DFT results

Q: What does r²SCAN give for In₅PtRh₄ in P4/mmm?
A: The states at Fermi level with spin-orbit coupling is 0.37 per eV per atom.

Task: estimate the r²SCAN result for Sn₄Pt₂Ni in C2/m.
Answer: shear modulus 33.1 GPa, Young's modulus 89.1 GPa, Poisson ratio 0.35, density 10.6 g/cm³, hydrostatic bulk modulus 95.3 GPa and universal anisotropy index 3.1

Q: What does r²SCAN+rVV10 give for C₁₉H₁₇ClO₂ in P1̄?
A: The distance to the next valence band is 0.01 eV.

Q: What does PBEsol give for a La₄GeTe₃(2 0 1) slab in Cmmm?
A: The surface energy is 0.54 J/m2.